r2SCAN with HSE06 band edges predicts that hydrogen in an interstitial position in PbUO$_{4}$ (lead uranate) (Pbcm, no. 57) (in the growth that favours it most) has a defect formation energy at mid-gap of 0.20 eV.
r2SCAN+rVV10 with HSE06 band edges gives niobium on the indium site in zinc-blende indium arsenide (F-43m, no. 216) (in the growth that favours it most) a defect formation energy at mid-gap of 2.09 eV.